{"compound": "CoLu3", "space_group": "Pnma, no. 62", "method": "r²SCAN", "states at the Fermi level [per eV per atom]": 0.94}
{"compound": "K2S", "space_group": "Pnma, no. 62", "method": "r2SCAN+rVV10", "energy of formation [eV per atom]": -1.3, "lab value": "K2S (Fm-3m): formation enthalpy = -380.7 kJ/mol (298 K)"}